Computed values

According to HSE06, tetragonal Ga1 La4 Mg2 N2 Tl1 (#139) has a unit cell volume (Z = 2) of 466.2 Å³. At the LDA level, half-Heusler titanium nickel tin (#216) shows a unit cell volume (Z = 4) of 196.2 Å³. According to r2SCAN+rVV10, triclinic Au4 Mo1 Te4 (#1) has a unit cell volume of 1707 Å³ and a number of formula units Z of 8. At the PBE level, tetragonal B2 Fe1 Ir5 Zr2 (#127) shows a unit cell volume (20 atoms) of 276.8 Å³.